cubic VFeRuGe [F-43m, cubic]; r2SCAN meta-GGA; L*: 79; a*: 2; b*: -1; chroma C*: 2
tetragonal Pd2CuIn [P4/mmm, tetragonal], (110)-plane biaxial strain: +2%, cell clamped out of plane; DFT (PBEsol) (remark: doubtful); average electron speed at the Fermi level: 5.803 10⁵ m/s
orthorhombic La2MgO4 [Cmce, orthorhombic], hole-type charge carriers; r²SCAN + SOC; S (600 K, doping 1e+18 cm⁻³): 822 μV/K; S (600 K, doping 1e+19 cm⁻³): 623 μV/K; S (600 K, doping 1e+20 cm⁻³): 427 μV/K; S (600 K, doping 1e+21 cm⁻³): 240 μV/K
monoclinic SrBON [P2_1/c, monoclinic], temp. 600 K; r2SCAN meta-GGA; a-axis lattice thermal conductivity of a single 100 nm grain: 1.2 W/(m K); lattice contribution to the thermal conductivity along b within one grain of size 100 nm: 1.6 W/(m K); single-grain lattice thermal conductivity κ_l (c axis, 100 nm grain): 0.94 W/(m K)
orthorhombic SrCaMgAs2 [Cmc2_1, orthorhombic]; r²SCAN + SOC; intrinsic carrier concentration at 600 K: 1.4e+14 per cm³; intrinsic carrier concentration at 900 K: 1.8e+16 per cm³
tetragonal HfPt9Ga2 [P4/mmm, tetragonal]; r2SCAN meta-GGA; average interband ε₂ between 800 and 2500 nm: 26
tetragonal Gd2ThMg [P4/mmm, tetragonal]; r2SCAN meta-GGA; plasma frequency: 3.04 eV; rms electron group velocity at E_F: 3.98 ×10⁵ m/s; figure of merit ρ_0λ: 22.6 ×10⁻¹⁶ Ω m²; smallest principal plasma frequency: 2.41 eV; ħω_p (max): 3.31 eV; figure of merit ρλ along the optimal transport axis: 19.4 ×10⁻¹⁶ Ω m²
AlN, diffusion of interstitial S, charge state 0; r2SCAN meta-GGA; E_m (3D): 1.33 eV
orthorhombic Mg2NiO4 [Imma, orthorhombic]; r²SCAN+U; average LO phonon energy: 70 meV
In8GaBi2 [Immm], (001) surface, 8.1 Å film; r2SCAN meta-GGA; near-Fermi-level density of states (DOS, window half-width ≈ 0.2 eV): 0.548 states/eV per atom
ZnGa2SeS3 [P1]; r2SCAN meta-GGA (remark: signs depend on the cell's orientation); r51: -0.31 pm/V; r23: 0.22 pm/V; r13: -0.20 pm/V; r42: 0.15 pm/V; r22: 0.13 pm/V; r61: 0.10 pm/V
monoclinic Tl3Ce2ScS6 [C2/m, monoclinic]; r²SCAN+rVV10; heat of formation: -1.64 eV/atom